Calculated properties

SrHfO3 (R-3) / DFT (r2SCAN) / ΔE_hull 86 meV per atom / E_coh 6.90 eV per atom / crystallographic density D_x 7.05 g/cc / energy of formation including the spin-orbit interaction -3.564 eV per atom [experiment: SrHfO3 (monoclinic): formation enthalpy = -1783.6 kJ/mol (298 K); SrHfO3 (perovskite): density = 7.74 g/cm³ (from unit-cell volume)]